Task: estimate the r2SCAN with HSE06 band edges result for a vacancy on the N sublattice (VN) in γ-Ge3N4 in Fd-3m, No. 227.
Answer: emission FWHM at 300 K for electron capture in charge state +2 0.56 eV